Q: What does r2SCAN+rVV10 give for the interface between Sb(0001) and Y$_{2}$SiO$_{5}$(001) (X2 oxyorthosilicate type)?
A: The interface distance d$_{int}$ is 2.37 Å.

Task: estimate the HSE06 result for Sr$_{5}$Mn$_{5}$O$_{13}$ (P4/m, No. 83).
Answer: calculated lowest direct bandgap 2.03 eV

Task: estimate the HSE06 result for SrFePuN$_{3}$ (P2$_{1}$/m, No. 11).
Answer: calculated band gap 1.99 eV

Task: estimate the HSE06 result for Zn$_{2}$InF$_{8}$ (P$\bar{1}$, No. 2).
Answer: calculated lowest direct bandgap 0.73 eV

Task: estimate the r²SCAN result for ZnAl$_{4}$As$_{4}$Se (R3m, No. 160) (remark: signs depend on the cell's orientation).
Answer: electronic contribution to the electro-optic coefficient r33 -2.07 pm/V, electronic contribution to the electro-optic coefficient r22 1.38 pm/V, electronic contribution to the electro-optic coefficient r51 1.07 pm/V and electronic contribution to the electro-optic coefficient r13 1.08 pm/V

Q: What does r2SCAN+rVV10 give for DyCl$_{3}$(001) on SrIn$_{2}$P$_{2}$(0001)?
A: The work of separation W$_{sep}$ is 0.485 J/m², the minimum distance across the interface d$_{min}$ is 2.67 Å and the interface dipole is 0.478 eV.

Q: What does r²SCAN give for Pd$_{2}$AgAu$_{3}$In$_{3}$ (P$\bar{6}$2m, No. 189)?
A: The Fermi-level density of states g(E$_{F}$) in the presence of SOC is 0.28 per eV per atom.

Task: estimate the r²SCAN result for Y$_{6}$Zn$_{5}$In (Immm, No. 71) (remark: metallic, and in good metals electrons carry most of the heat).
Answer: bulk modulus divided by modulus of rigidity 1.67, speed of longitudinal sound waves 4.49 km s⁻¹, transverse wave speed c$_{T}$ 2.59 km s⁻¹, mean acoustic wave velocity 2.87 km s⁻¹, characteristic Debye temperature Θ 299 K and κ$_{ph}$,min 0.66 W/(m K)

Task: estimate the r²SCAN result for BaIr$_{8}$P$_{4}$ (I4/m, No. 87) (remark: metallic, and in good metals electrons carry most of the heat).
Answer: bulk modulus divided by modulus of rigidity 2.58, speed of longitudinal sound waves 4.92 km s⁻¹, transverse wave speed c$_{T}$ 2.49 km s⁻¹, mean acoustic wave velocity 2.79 km s⁻¹, characteristic Debye temperature Θ 327 K and κ$_{ph}$,min 0.85 W/(m K)

Task: estimate the r²SCAN result for ZnSnBi$_{2}$ (I$\bar{4}$2d, No. 122) (remark: metallic, and in good metals electrons carry most of the heat; the lattice part leaves out scattering by electrons, so may be too high).
Answer: lowest ω$_{opt}$(Γ) (< 0 if imaginary) 30.57 cm-1, average κ$_{L}$ at room temperature 6.238 W/(m K), κ$_{ph}$(300 K) perpendicular to the c axis 6.200 W/(m K), lattice thermal conductivity parallel to c (300 K) 6.312 W/(m K) and average κ$_{L}$ at room temperature (isotopically pure) 6.300 W/(m K)

Task: estimate the r²SCAN result for Sc$_{2}$MgIr$_{3}$ (Cmmm, No. 65).
Answer: ratio of absorption cross-section to particle volume for a small sphere suspended in water at wavelengths of 400 to 700 nm 22 μm²/μm³ and ratio of absorption cross-section to particle volume for a small sphere suspended in water at wavelengths of 700 to 1350 nm 5.5 μm²/μm³

Q: What does r2SCAN+rVV10 give for C$_{4}$H$_{10}$Cl$_{2}$FeN$_{2}$ (C2/c, No. 15)?
A: The bulk modulus divided by modulus of rigidity is 1.98, the speed of longitudinal sound waves is 4.51 km s⁻¹, the transverse wave speed c$_{T}$ is 2.48 km s⁻¹, the mean acoustic wave velocity is 2.76 km s⁻¹, the characteristic Debye temperature Θ is 382 K and the κ$_{ph}$,min is 1.1 W/(m K).

Q: What does r2SCAN+SOC give for holes in ZnAl4O7 (C2/c) (remark: The holes are so heavy that they may hop rather than move in bands, which the calculation assumes)?
A: The thermopower at 600 K for a doping level of 1e+18 cm⁻³ is 852 μV/K, the thermopower at 600 K for a doping level of 1e+19 cm⁻³ is 654 μV/K, the thermopower at 600 K for a doping level of 1e+20 cm⁻³ is 456 μV/K and the thermopower at 600 K for a doping level of 1e+21 cm⁻³ is 258 μV/K.

Task: estimate the SCAN+rVV10 result for Mg6Hf2ZrIn3 (C2/m) (at 2 GPa).
Answer: density of states N(E) averaged over approximately E$_{F}$ ± 0.4 eV 0.422 states/eV per atom

Q: What does r²SCAN give for Ni15Cu4Ga (P4/mmm)?
A: The principal component of the electric field gradient at the gallium site is -0.44 ×10²¹ V/m², the EFG asymmetry parameter η at the Ga site is 0.00, the Ga quadrupolar coupling magnitude is 1.83 MHz and the highest nuclear quadrupole resonance frequency of gallium is 0.915 MHz.

Q: What does r2SCAN+rVV10 give for CrPHS (R3m)?
A: The E$_{hull}$ is 207 meV/atom, the atomization energy per atom is 3.54 eV atom⁻¹ and the volumetric mass density is 3.56 g/cm^3.